Simulation summary

We ran r²SCAN on Na2Ti3O7 (P21/m) and found that its b-axis hole mass mh,b is 5.0 m_0, its hole effective mass at 5° from the c axis is 6.8 m_0 and its hole effective mass mh* at 5° from the (100) normal is 13 m_0.
When C₁₂H₁₁Br₂HgN₃O₂ (P1̄) is calculated with r²SCAN+rVV10, the hole effective mass at 12° from the b axis is 18 m_0 and the hole effective mass mh* at 29° from the (100) normal is 26 m_0.